DFT results

r²SCAN+rVV10 run on amorphous B₂O₃–SiO₂–CaO (28.2 mol% B₂O₃, 50 mol% SiO₂, 21.8 mol% CaO) (remark: a learned potential made the glass) finished: harmonic heat capacity (100 K) = 0.304 J/(g K), harmonic heat capacity (150 K) = 0.457 J/(g K), harmonic heat capacity (200 K) = 0.585 J/(g K), harmonic heat capacity (250 K) = 0.695 J/(g K), harmonic heat capacity (300 K) = 0.787 J/(g K), harmonic heat capacity (400 K) = 0.932 J/(g K)
r²SCAN+rVV10 run on ordered KBr₀.₇₅Cl₀.₂₅ (space group Pm-3m) finished: volume = 34 Å³ per atom
r²SCAN+rVV10 run on C₂₈H₂₀Fe₂N₄O₂₀Sr (space group P-1) finished: gap slope with pressure = -20.9 meV/GPa, theoretical gap slope with log volume = 0.47 eV, theoretical least direct gap slope with log volume = 0.51 eV, log moment slope with log volume = 0.02, hydrostatic bulk modulus = 22.4 GPa
HSE run on orthorhombic-I ZrO2 (space group Pbca), (010) surface, 10.0 Å film finished: surface energy = 1.8 J/m²; vs observed: ZrO2 (monoclinic, P21/c): mean surface energy = 1.9 J/m² (surface enthalpy, derived from experimental data)
r²SCAN run on Ti₈Mo₂Rh (space group C2/m) finished: width of hyperbolic range = 0.00 eV, mean interband ε2 from 800 to 2500 nm = 49
r²SCAN run on Zr8NS2 (space group C2/m) finished: electrons per atom (filled shells, Zr 4d) = 3.0, band centre from the Fermi level (filled shells, Zr 4d) = -1.74 eV, electrons per atom (filled shells, N 2p) = 4.1, band centre from the Fermi level (filled shells, N 2p) = -4.96 eV, electrons per atom (filled shells, S 3p) = 4.4, band centre from the Fermi level (filled shells, S 3p) = -5.93 eV
r²SCAN run on TbVO₂(SeO₃)₂ (space group P2₁/m) finished: electrons per atom (filled shells, O 2p) = 4.8, band centre from the valence band top (filled shells, O 2p) = -2.73 eV
the study of doping limits (r²SCAN+rVV10, against HSE06's band edges) run on Cs₃SbS₄ (space group Pnma) finished: n-type doping limit below the conduction-band bottom = 0.17 eV